With MACE-MPA-0 (machine-learned potential), we obtain for BeSiCO [Pm] a cell volume V (Z = 2) of 75.28 Å³.
With PET-MAD-S 1.6 (machine-learned potential), we obtain for Nb4Pt [Fmmm] a cell volume V of 350.7 Å³ and a number of formula units Z of 4.